First-principles data

[r2SCAN] monoclinic Sc6BiAs3P2 (C2/m, no. 12): interband ε2 at 0.5 eV = 7.8, interband ε2 at 0.75 eV = 5.2, interband ε2 at 1 eV = 9.9, interband ε2 at 1.25 eV = 14, interband ε2 at 1.5 eV = 14, interband ε2 at 2 eV = 14
[r2SCAN] cubic LiPt2 (Fd-3m, no. 227): interband ε2 at 0.5 eV = 26, interband ε2 at 0.75 eV = 51, interband ε2 at 1 eV = 41, interband ε2 at 1.25 eV = 35, interband ε2 at 1.5 eV = 47, interband ε2 at 2 eV = 26